Simulation summary

Task: estimate the r2SCAN result for Ca2Ir3PdSi4 (P-4m2, tetragonal).
Answer: ⟨V_Bader⟩(Ca) 12.5 Å³, ⟨V_Bader⟩(Ir) 25.6 Å³, ⟨V_Bader⟩(Pd) 18.9 Å³ and ⟨V_Bader⟩(Si) 12.0 Å³

Task: estimate the r2SCAN result for Ag8Al4Sr (I4/mmm, tetragonal).
Answer: enthalpy of formation -0.2 eV/atom

Q: What does r2SCAN give for AgCaF6Ga (P-31c, trigonal)?
A: The main component Vzz of the EFG tensor at Ga is 1.47 ×10²¹ V/m², the η of the EFG at Ga is 0.00, the absolute value of eQV_zz/h at the gallium nucleus is 6.06 MHz, the maximum gallium nuclear quadrupole resonance (NQR) frequency is 3.03 MHz, the main component Vzz of the EFG tensor at F is 8.43 ×10²¹ V/m² and the η of the EFG at F is 0.42.

Q: What does r2SCAN give for AgIn4 (I4/m, tetragonal)?
A: The enthalpy of formation is 0.0 eV/atom.

Q: What does HSE06 give for Si3N4 (P2/m)?
A: The calculated bandgap is 5.0 eV.
As measured, Si3N4 (amorphous) has a band gap of 5.0 eV (approximate value).

Task: estimate the LC-ωPBE result for GeHfMnRh (F-43m, cubic).
Answer: calculated bandgap 4.8 eV

Task: estimate the r²SCAN+U result for Fe2MoO6 (Pbcn, orthorhombic).
Answer: enthalpy of formation -1.8 eV/atom

Task: estimate the r²SCAN shifted to the HSE06 gap+SOC result for LaNpO5 (C2/c, monoclinic).
Answer: calculated optical absorption onset relative to Eg 0.24 eV, lowest photon energy with direct absorption coefficient α_dir ≥ 10 μm⁻¹ 3.94 eV, α_direct at λ = 589 nm 0.00 per μm and ideal solar cell efficiency η (thickness L = 0.5 μm, direct absorption) 5.4 %